Compound & Space group & System & Functional & Result \\
\hline
Ge₂NiPdPt₂ & No. 156 & (11-20) slab, slab thickness = 8.0 Å & PBEsol+DMFT & Sommerfeld constant 7.422 mJ/(mol K²) \\
Hf5Sb & C2/m & - & r2SCAN & energy above the convex hull 75 meV/atom; cohesive energy 5.94 eV atom⁻¹; total density of states (TDOS) at E_F 0.75 per eV per atom; unenhanced Sommerfeld coefficient γ 10.56 mJ/(mol K²); volumetric mass density 12.79 g/cm^3; SOC-corrected formation energy -0.218 eV atom⁻¹ \\